[PET-MAD-S 1.6 (machine-learned potential)] NbZr3N4 [Cmmm]: unit-cell volume = 189.4 Å³, number of atoms in the cell = 16
[SevenNet-l3i5 (machine-learned potential)] Ga3Co6Fe [P21/m]: unit-cell volume = 235.7 Å³, number of formula units Z = 2
[EAM (force field)] CoFe [Cmmm]: volume of the unit cell = 45.41 Å³, number of formula units Z = 2, volume per atom = 11.35 Å³
[GGA-PBEsol] CoMo [Pm-3m]: cell volume V (2 atoms) = 25.98 Å³, volume per atom = 12.99 Å³
[revTPSS] tetragonal WSi2: unit-cell volume (6 atoms) = 79.68 Å³
[r2SCAN+U] NiMgO2 [R-3m]: cell volume (hexagonal axes, Z = 3) = 110.5 Å³
[SG4] Sr2STe [P4/mmm]: conventional cell volume = 126.9 Å³, number of atoms in the cell = 4
[N12] RhSrGe2Si [I4mm]: unit cell volume = 186.2 Å³, number of formula units Z = 2